Calculations on LaCu5In7 [Imm2] with r²SCAN yield a states at the Fermi level of 0.29 per eV per atom. With r²SCAN, we obtain for Li2PdSb [F-43m] a states at the Fermi level of 0.31 per eV per atom. Calculations on Pt3Cu5 [C2/m] with r²SCAN yield a states at the Fermi level of 0.49 per eV per atom. With r²SCAN, we obtain for Au3In2Sn2 [C2/m] a states at the Fermi level of 0.39 per eV per atom. Calculations on Dy3Tl5 [Cmcm] with r²SCAN yield a states at the Fermi level of 0.48 per eV per atom. Calculations on CrRh7 [Fm-3m] with r²SCAN yield a states at the Fermi level of 1.01 per eV per atom. With r²SCAN, we obtain for Ni3AgSi6 [R-3m] a states at the Fermi level of 0.16 per eV per atom. With r2SCAN+rVV10, we obtain for Ag5Br6 [C2/m] a states at the Fermi level of 0.37 per eV per atom. With r²SCAN, we obtain for La2MnAl3 [P6_3/mmc] a states at the Fermi level of 0.48 per eV per atom. With r²SCAN, we obtain for AgZn4Ga5 [C2/m] a states at the Fermi level of 0.32 per eV per atom. Calculations on CoNiGa2 [P4/mmm] with r²SCAN yield a states at the Fermi level of 0.27 per eV per atom. Calculations on KCdFe2Br8 [C2/m] with r2SCAN+U+rVV10 yield a states at the Fermi level of 0.48 per eV per atom. With r²SCAN, we obtain for Hf2NiCu3In2 [P3m1] a states at the Fermi level of 0.34 per eV per atom. With r²SCAN, we obtain for AgPd2Te3 [P-3m1] a states at the Fermi level of 0.21 per eV per atom. With r2SCAN+U, we obtain for Sr4ZnFe3O12 [Im-3m] a states at the Fermi level of 0.28 per eV per atom. Calculations on SrYAu2Ga4 [Amm2] with r²SCAN yield a states at the Fermi level of 0.22 per eV per atom. With r²SCAN, we obtain for FePd5Zn4 [P4/mmm] a states at the Fermi level of 0.31 per eV per atom. Calculations on La6Bi2SbTe3 [C2/m] with r2SCAN+rVV10 yield a states at the Fermi level of 0.44 per eV per atom. With r²SCAN, we obtain for YAgAu [I4mm] a states at the Fermi level of 0.36 per eV per atom. With r²SCAN, we obtain for LaNiAl3 [I4mm] a states at the Fermi level of 0.52 per eV per atom. With r²SCAN, we obtain for V3FePt12 [P4/mmm] a states at the Fermi level of 0.93 per eV per atom. With r²SCAN, we obtain for MgIrZnSi [P-6m2] a states at the Fermi level of 0.16 per eV per atom. Calculations on NbNiSn [P6_3/mmc] with r²SCAN yield a states at the Fermi level of 0.68 per eV per atom. Calculations on TiRh2Pd [P4/mmm] with r²SCAN yield a states at the Fermi level of 0.73 per eV per atom.